Compound & Symmetry & Case & Method & Remark & Calculated band-gap energy [eV] \\
\hline
BrS$_{2}$SbSn & P2$_{1}$/m & - & HSE06 & - & 1.7 \\
Y4BiPTe2 & P2/m & - & r2SCAN+rVV10 & - & 0.0 \\
Sn$_8$SSe$_6$Te & Cmmm, orthorhombic & cell parameters taken from Pb$_8$SSe$_6$Te & HISS+SOC & - & 0.0 \\
C$_3$Br$_5$AuClN & P2$_1$/m, monoclinic & - & r2SCAN+D3(BJ) & doubtful: the cell's symmetry or starting geometry may have kept it from a lower structure & 2.7 \\
Fe$_5$SiAs & P4/mmm, tetragonal & - & HSE06 & - & 0.0 \\
CeSm2Ru2 & C2/c & - & r2SCAN & 4f levels left out & 0.0 \\
Sr3TiNb2O9 & P-3m1 & - & HSE06 & - & 0.0 \\
Ir$_3$Pd & I4/mmm, tetragonal & - & r2SCAN & - & 0.0 \\